Simulation summary

Within r²SCAN, calcite-type AlBO3 in R-3c, no. 167 is found to have a unit cell volume (hexagonal axes) of 237.1 Å³ and a number of formula units Z of 6.
BaHfSe3 in Pnma, no. 62 was studied in r2SCAN+rVV10, where its unit-cell volume equals 552.6 Å³, its number of atoms in the cell equals 20 and its volume per atom equals 27.63 Å³.
Hf2NbC3 in Immm, no. 71 was studied in PET-OMat-S (machine-learned potential), where its volume of the conventional unit cell (12 atoms) equals 145.3 Å³.
MoPt2-type VPt2 was studied in vdW-DF3-opt2, where its cell volume equals 86.36 Å³, its number of atoms in the cell equals 6 and its volume per atom equals 14.39 Å³.
Ag4CoF7 in P-1 was studied in r2SCAN+U, where its volume of the unit cell (12 atoms) equals 166.0 Å³.
Within r²SCAN, TiNiCuAl in Imm2 is found to have a cell volume of 103.1 Å³ and a number of formula units Z of 2.
Within r2SCAN+rVV10, Mg2Zn3(Br3)2(OH)8 in P-1, no. 2 is found to have a cell volume (Z = 1) of 391.2 Å³.
Within GGA-PBEsol, La2FeCo3As2N2 in Cm, no. 8 is found to have a unit cell volume of 279.7 Å³, a number of formula units Z of 2 and a volume per atom of 13.98 Å³.
KNa3Th2P4 in P-3m1, no. 164 was studied in r²SCAN, where its cell volume equals 533.4 Å³ and its number of formula units Z equals 2.
Within PET-MAD-S 1.6 (machine-learned potential), In4P2BiSb in Pm, no. 6 is found to have a unit cell volume (Z = 1) of 245.9 Å³.
alpha-PbSnF4 was studied in optB86b-vdW, where its unit cell volume (Z = 2) equals 194.0 Å³.
Within r²SCAN, SrGeF6 in P42/m, no. 84 is found to have a unit cell volume (16 atoms) of 214.4 Å³.